Computed values

cubic IrSc2 in Fd-3m / r2SCAN / net magnetic moment μ 0.00 μ_B/atom
CoRuWTe6 in C2/m / r²SCAN+rVV10 / net magnetic moment μ 0.00 μ_B/atom
cubic Ba4Sn19Zn4 in I-43m / r2SCAN / net magnetic moment μ 0.00 μ_B/atom
cubic Fe2O7Y2 in Fd-3m / r²SCAN+U / net magnetic moment μ 0.73 μ_B/atom
tetragonal CaF8LiU in I-4 / r²SCAN+U / net magnetic moment μ 0.09 μ_B/atom
NiAsS in Pmn21 / r2SCAN / net magnetic moment μ 0.21 μ_B/atom
monoclinic FeNiPd2 in P2/m, pressure: 4 GPa / vdW-DF-C09 / net magnetic moment μ 1.07 μ_B/atom
wolframite-type FeMoO4 in P2/c, (110) surface, 7.1 Å film / PBEsol / net magnetic moment μ 0.50 μ_B/atom
orthorhombic MnN3Th2 in Immm / r2SCAN / net magnetic moment μ 0.00 μ_B/atom
Co3AuSn2 in P-3m1, (10-10) surface, 14.9 Å film / r2SCAN / net magnetic moment μ 0.68 μ_B/atom
hexagonal C2Mn4SiZn in P-6m2 / r2SCAN / net magnetic moment μ 0.00 μ_B/atom
orthorhombic B4Mn in Pnnm, +3% biaxial strain parallel to (100), zero out-of-plane strain / AM05 / net magnetic moment μ 0.11 μ_B/atom
Cu2MgO3 in Pmmn / r2SCAN / net magnetic moment μ 0.00 μ_B/atom
orthorhombic PdRbS3U in Cmcm / r²SCAN+rVV10 / net magnetic moment μ 0.00 μ_B/atom
hexagonal Ir3Ti5 in P63/mcm / r2SCAN / net magnetic moment μ 0.07 μ_B/atom
orthorhombic O5Sc2Ti in Cmc21 / HSE06 / net magnetic moment μ 0.00 μ_B/atom